DFT results

HSE06 gives a N atom occupying a Se lattice site (NSe) in Mg₆SeS₅ (space group C2/m, #12) (remark: further charges may be stable) a (0/−1) acceptor level above the valence band of 0.34 eV and a (0/−1) acceptor level below the conduction band of 3.20 eV.
r2SCAN gives a Sc atom occupying a Ce lattice site (ScCe) in cubic cerium(IV) oxide (remark: the host may rearrange around Sc_Ce(+1)) a (+1/−1) transition level above the valence band of 0.18 eV.
r2SCAN gives AuSr₂GeSi₂ (space group Fmmm, #69) an imaginary dielectric function ε_2 (interband only) at 0.5 eV of 12, an imaginary dielectric function ε_2 (interband only) at 0.75 eV of 17, an imaginary dielectric function ε_2 (interband only) at 1 eV of 18, an imaginary dielectric function ε_2 (interband only) at 1.25 eV of 10, an imaginary dielectric function ε_2 (interband only) at 1.5 eV of 13 and an imaginary dielectric function ε_2 (interband only) at 2 eV of 15.
r2SCAN+rVV10 gives Dy₂LaRb₃Te₆ (space group C2/m, #12) an energy separation ΔE to the next valence band of 0.00 eV.
r2SCAN+rVV10 shifted to the HSE06 gap predicts that ThCeCa₂P₄ (space group P2/m, #10) has a zero-frequency electronic refractive index of 3.63, a high-frequency relative permittivity of 13.2, a n at 589 nm of 3.13, an optical anisotropy Δn in the long-wavelength limit of 0.331, a double refraction for 589 nm light of 0.109 and a photon energy at which the direct absorption coefficient reaches 1 μm⁻¹ of 1.12 eV.
r2SCAN predicts that Ga₄In₃ZnBa₂ (space group P4̄m2, #115) has a ρλ along the worst axis of 39.1 ×10⁻¹⁶ Ω m².
HSE06 predicts that HfCuRbTe₃ (space group Cmcm, #63) has a formation energy from the elements of -0.9 eV per atom.
HSE06 predicts that RhAsS (space group Pca21) has a high-frequency relative permittivity of 14.4, a refr. index of 3.79, an optical birefringence of 0.061, a reflectance R (hν < E_g) of 0.340 and an electronic polarizability volume of 9.56 Å³ per formula unit.
r2SCAN predicts that RhCa₄O₆ (space group R3̄c, #167) has a K/μ of 2.30, a longitudinal speed of sound of 6.66 km s⁻¹, a transverse sound velocity of 3.49 km s⁻¹, a mean sound speed of 3.91 km s⁻¹, a Debye temperature (Θ_D) of 500 K and a minimum phonon thermal conductivity of 1.4 W m-1 K-1.
HSE06 gives Hf₇Ba₂O₁₆ (space group R3̄, #148) a calculated bandgap of 5.7 eV.
r2SCAN gives the WSr₂O₅ (0 0 1) surface (space group C2/c, #15) (outermost layer half a plane of O, subsurface Sr) a surface energy of 0.7 J m⁻².
r2SCAN+rVV10 shifted to the HSE06 gap predicts that SrCaBiI (space group R-3m) has a refractive index for 589 nm light polarised normal to the c axis of 2.81 and a n (E ∥ c, λ = 589 nm) of 2.70.
r2SCAN with HSE06 band edges gives W on AlN(000-1) (remark: this method failed its lab check) an electron barrier height of 2.44 eV and a hole barrier height of 3.17 eV.
HSE06 + SOC gives mobile holes (h⁺) in ZrP₂O₆F₂ (space group P3̄m1, #164) a S (300 K, doping 1e+18 cm⁻³) of 646 uV/K, a S (300 K, doping 1e+19 cm⁻³) of 448 uV/K, a S (300 K, doping 1e+20 cm⁻³) of 253 uV/K and a S (300 K, doping 1e+21 cm⁻³) of 74 uV/K.
r2SCAN predicts that V2NiAu (space group P4/mmm) has a size of the Ni NMR quadrupolar coupling C_Q of 4.04 MHz and a highest zero-field quadrupole resonance frequency of the Ni nuclei of 2.02 MHz.
r2SCAN+rVV10 gives AgPtTe4 (space group C2/m) a 450 nm reflectance of 66 %, a 550 nm reflectance of 71 %, a 633 nm reflectance of 72 % and a 650 nm reflectance of 72 %.
r2SCAN+rVV10 predicts that AlGaBeSbAsTe (space group P3m1, #156) has an energy relative to competing phases of 61 meV per atom.
r2SCAN with HSE06's shift gives amorphous Ge32As28Se40 (remark: a learned potential made the glass) a refractive index n at λ = 1550 nm of 3.203.
r2SCAN+rVV10 gives Ta (100) [Im3̄m] on ZnP₂ (001) [P4₃2₁2] (remark: this method failed a lab check: work of separation) an ideal work of separation (W_sep) of 3.21 J m⁻².
r2SCAN+rVV10 predicts that CdSnAsP (space group R3m) has a 11 component of the elastic stiffness tensor in Voigt notation of 102 GPa, a 12 component of the elastic stiffness tensor in Voigt notation of 50.4 GPa, a 13 component of the elastic stiffness tensor in Voigt notation of 30.0 GPa, a 33 component of the elastic stiffness tensor in Voigt notation of 96.8 GPa, a 44 component of the elastic stiffness tensor in Voigt notation of 18.0 GPa and a 14 component of the elastic stiffness tensor in Voigt notation of -6.1 GPa.
r2SCAN + SOC gives mobile holes (h⁺) in BiLaF₆ (space group Amm2, #38) a S (600 K, doping 1e+18 cm⁻³) of 782 uV/K, a S (600 K, doping 1e+19 cm⁻³) of 583 uV/K, a S (600 K, doping 1e+20 cm⁻³) of 385 uV/K and a S (600 K, doping 1e+21 cm⁻³) of 188 uV/K.
r2SCAN + SOC predicts that mobile holes (h⁺) in Sn₄GeSe₅ (space group I4, #79) (remark: The undoped crystal's own electrons and holes change the coefficient by 10 μV/K or more up to 10¹⁹ per cm³ at 600 K and up to 10²⁰ at 900 K, and the second set's often at heavier doping and lower temperature too. Those values hang on the gap, and on giving electrons and holes the same relaxation time. r2SCAN usually makes a gap too narrow. HSE06 gives these bands a gap of 0.34 eV) has a S (600 K, doping 1e+18 cm⁻³) of 27 uV/K, a S (600 K, doping 1e+19 cm⁻³) of 270 uV/K, a S (600 K, doping 1e+20 cm⁻³) of 193 uV/K and a S (600 K, doping 1e+21 cm⁻³) of 76 uV/K.
r2SCAN predicts that Au₃RuNb₁₀Ta₂ (space group Pmmm, #47) has a real part of the relative permittivity at 633 nm of -7.1 and an ε_2 at 633 nm of 36.
WC predicts that Ca3LaSe4 (space group Cmmm) (remark: doubtful: it includes the strain energy of another functional's geometry) has a formation energy from the elements of -2.1 eV per atom.